First-principles data

Calculations on CaHI₂ (C2/m, No. 12) with r2SCAN+rVV10 yield an electron effective mass of 1.00 m_0.
Calculations on yttrium gallium aluminum nitride (Y₂Ga₂AlN₅) (R3̄m, No. 166) with r2SCAN meta-GGA yield an electron effective mass of 0.37 m_0.
With r2SCAN+rVV10, we obtain for C₁₇H₁₇BrO₄ (P1̄, No. 2) an electron effective mass of 14.00 m_0.
Calculations on C₈H₁₆N₂O₈S₂ (P1̄, No. 2) with HSE06+D3 (remark: doubtful: the result may have an error that comes from the set-up or the analysis) yield an electron effective mass of 3.94 m_0.
Calculations on barium lanthanum sulfide (Ba₂La₂S₅) (Ima2, No. 46) with DFT (PBEsol) yield an electron effective mass of 0.67 m_0.
Calculations on potassium promethium selenide (KPmSe₂) (R3̄m, No. 166) with r2SCAN+rVV10 yield an electron effective mass of 0.52 m_0.
Calculations on zinc-blende AlN with vdW-DF-cx yield an electron effective mass of 0.37 m_0.
Calculations on titanium vanadium molybdenum oxide (TiV₂MoO₆) (R3, No. 146) with r2SCAN+U yield an electron effective mass of 23.00 m_0.
Calculations on lutetium iridium fluoride (LuIrF₆) (R3̄, No. 148) with PBEsol+U (remark: doubtful) yield an electron effective mass of 1.33 m_0.
With HSE06 hybrid DFT, we obtain for Cs2AgRhCl6 (Fm-3m) (on the lattice of Rb2AgRhCl6) an electron effective mass of 0.43 m_0.
Calculations on scandium yttrium aluminum nitride (Sc₄YAlN₆) (Amm2, No. 38) with r2SCAN meta-GGA yield an electron effective mass of 0.26 m_0.
Calculations on strontium aluminum zirconium oxide (Sr₃Al₂ZrO₈) (P3̄m1, No. 164) with r2SCAN meta-GGA yield an electron effective mass of 0.61 m_0.
Calculations on CuLa₂LiO₂Te₂ (P4̄m2, No. 115) with r2SCAN meta-GGA yield an electron effective mass of 1.00 m_0.
With DFT (PBEsol), we obtain for Cd2Be4Se3Te3 (P3m1) an electron effective mass of 0.16 m_0.
Calculations on BeCd3S2Te2 (Fmm2) with DFT (PBEsol) yield an electron effective mass of 0.13 m_0.
Calculations on NaMgAsO4 (I-4) with DFT (PBEsol) yield an electron effective mass of 0.48 m_0.
Calculations on strontium hafnium oxide (SrHfO₃) (Cmcm, No. 63) with DFT (PBEsol) yield an electron effective mass of 0.57 m_0.
With r2SCAN meta-GGA, we obtain for wurtzite-derived Mg₂PN₃ (-2.4% equibiaxial strain in (100)) an electron effective mass of 0.42 m_0.
With r2SCAN+D3(BJ), we obtain for AgZnAlSe3 (Cm) an electron effective mass of 0.15 m_0.
With PBEsol+D3(BJ), we obtain for ZnCaAsF (P4/nmm, No. 129) an electron effective mass of 0.23 m_0.
With DFT (PBEsol), we obtain for AuSb3O6 (P2/m) (remark: doubtful: the gap is so narrow that the bands may be inverted) an electron effective mass of 0.93 m_0.
Calculations on IrSiTe (P2₁/c, No. 14) with r2SCAN meta-GGA yield an electron effective mass of 1.00 m_0.
Calculations on Bi3O4F (P2/c) with r2SCAN meta-GGA yield an electron effective mass of 0.50 m_0.
With r2SCAN+rVV10, we obtain for C₃₆H₂₆Cl₂N₂O₈ (P1̄, No. 2) an electron effective mass of 12.00 m_0.